Computed values

DFT-r2SCAN run on Ba2MgTe3 (Pnma) finished: B0 = 31 GPa
DFT-r2SCAN run on Ir-Co compound Ir2Co, (110) surface slab, thickness ≈ 9 Å, indexed as {100} in the underlying cubic cell finished: magnetic moment = 0.75 μ_B/atom
DFT-HSE06 run on hexagonal Sc-Ag-Al compound ScAgAl (P-6m2) finished: lowest Γ-point phonon frequency excluding acoustic modes (imaginary reported as negative) = 123.3 cm-1
r²SCAN+U run on monoclinic rubidium sodium cobalt oxide (RbNa7Co2O6) (C2/m) finished: formation energy = -1.42 eV per atom